monoclinic Hf2RhIrAs2 in Pm, H in an interstitial position (H(i)), Δμ at the growth limit of lowest defect ΔHf; r2SCAN with HSE06 band edges; formation energy with the Fermi level at midgap: 1.48 eV